Ga7AlP4As4 in R3m | DFT (PBEsol) | volume of the unit cell (hexagonal axes) 1026 Å³ | number of formula units Z 3